{"compound": "tetragonal InNbO₄", "space_group": "I4̄m2", "method": "r2SCAN", "lowest optical-branch frequency at the BZ center (negative for an imaginary mode) [cm⁻¹]": 46.21, "directionally averaged lattice thermal conductivity κL at 300 K [W m-1 K-1]": 4.125, "κph(300 K) perpendicular to the c axis [W m-1 K-1]": 5.558, "lattice contribution to the c-axis thermal conductivity at 300 K [W m-1 K-1]": 1.259, "Tr(κL)/3 at 300 K with zero isotopic mass variance [W m-1 K-1]": 4.126}
{"compound": "Fe2SiO4", "space_group": "Pnma", "method": "r2SCAN+U", "first moment of the normalized iron partial phonon density of states [cm⁻¹]": 198, "first moment of the normalized silicon partial phonon density of states [cm⁻¹]": 576, "first moment of the normalized oxygen partial phonon density of states [cm⁻¹]": 473}
{"compound": "rhombohedral Ag₃SeO₃F₃", "space_group": "R3", "method": "HSE06 + SOC", "undoped conductivity σ along lattice vector a divided by scattering time τ at 600 K [×10¹⁸ per Ω m s]": 0.0015, "undoped conductivity σ along lattice vector a divided by scattering time τ at 900 K [×10¹⁸ per Ω m s]": 0.055, "undoped electrical conductivity over relaxation time along the c axis at 600 K [×10¹⁸ per Ω m s]": 0.0014, "undoped electrical conductivity over relaxation time along the c axis at 900 K [×10¹⁸ per Ω m s]": 0.051}
{"compound": "monoclinic Sn₃Ge₇Si₂", "space_group": "Cm", "system": "(010)-plane biaxial strain: -1%", "method": "r2SCAN", "maximum first-shell bond length around germanium [angstrom]": 2.640, "perpendicular strain ε⊥ along the (010) normal [%]": 0.479}
{"compound": "orthorhombic ScMg₃Ag₂", "space_group": "Pmc2₁", "method": "r2SCAN", "(ρλ)_max (worst transport axis) [×10⁻¹⁶ Ω m²]": 31.7}
{"compound": "monoclinic ordered Zr₀.₇₅Ti₀.₂₅Si", "space_group": "Cm", "method": "PET-MAD-S 1.6 (machine-learned potential)", "Hill shear modulus [GPa]": 87.88, "aggregate Young's modulus Y (VRH) [GPa]": 216.1, "ω_max(Γ) of the simulation cell [cm⁻¹]": 421.4, "mixing energy relative to ZrSi and TiSi in the Cmcm structure [meV atom⁻¹]": 29.47, "isotropic Poisson ratio (VRH)": 0.230, "longitudinal wave speed cL in a polycrystal [km/s]": 6.882}
{"compound": "hexagonal CsLuS₂", "space_group": "P6₃/mmc", "method": "r2SCAN+rVV10 and r2SCAN", "effective longitudinal optical phonon frequency [meV]": 33}
{"compound": "hexagonal TaFe₃B₂", "space_group": "P6/mmm", "method": "r2SCAN", "ε″ (interband, 3 eV)": 17, "ε″ (interband, 5 eV)": 9.5}
{"compound": "monoclinic Pd₆As₂Se", "space_group": "C2/m", "method": "r2SCAN", "plasma frequency [eV]": 3.87, "root mean square (RMS) electron velocity on the Fermi surface [×10⁵ m/s]": 4.59, "ρλ [×10⁻¹⁶ Ω m²]": 16.0, "smallest principal plasma frequency [eV]": 3.00, "plasma frequency along the direction where it is highest [eV]": 4.26, "ρλ along the most favorable axis [×10⁻¹⁶ Ω m²]": 13.1}
{"compound": "monoclinic C₇H₆Cu₂I₂N₂", "space_group": "P2₁/c", "method": "r2SCAN+rVV10", "energy above the convex hull [meV atom⁻¹]": 178, "cohesive energy per atom [eV per atom]": 4.74, "crystal density [g cm⁻³]": 3.33, "energy of formation including the spin-orbit interaction [eV per atom]": -0.067}
{"compound": "tetragonal Ag₄HfTe₄", "space_group": "I4̄2m", "method": "r2SCAN+rVV10", "rms thermal displacement of Ag atoms parallel to c at 298 K [angstrom]": 0.168, "r.m.s. amplitude of thermal vibration of Ag transverse to the c-axis at T = 298 K [angstrom]": 0.174, "rms thermal displacement of Hf atoms parallel to c at 298 K [angstrom]": 0.103, "r.m.s. amplitude of thermal vibration of Hf transverse to the c-axis at T = 298 K [angstrom]": 0.102, "rms thermal displacement of Te atoms parallel to c at 298 K [angstrom]": 0.147, "r.m.s. amplitude of thermal vibration of Te transverse to the c-axis at T = 298 K [angstrom]": 0.143}
{"compound": "orthorhombic ScFeAl", "space_group": "Imma", "method": "PBEsol", "shear modulus [GPa]": 65, "Young's modulus [GPa]": 164}